Computed values

Sc substituting for Ti at the C49-TiSi2(021)/Si(110) interface, sheet concentration of 0.6×10¹⁴ atoms/cm²; r2SCAN (remark: an idealized interface; this method failed its lab check); shift of the electron barrier (doped less clean) 0.00 eV
C49-TiSi2(010)/Si0.5Ge0.5(001) contact with Pt replacing Ti at the interface, sheet concentration of 1.62×10¹⁴ atoms/cm²; r2SCAN (remark: another sort of site lies lower; the Fermi level reaches a band edge; an idealized interface; this method failed its lab check); shift of the electron barrier (doped less clean) 0.16 eV
B_Si substitutional impurity at the IrSi(001)∥Si(111) interface, sheet concentration of 0.65×10¹⁴ atoms/cm²; r2SCAN (remark: another sort of site lies lower; the Fermi level reaches a band edge; an idealized interface; this method failed its lab check); shift of the electron barrier (doped less clean) 0.15 eV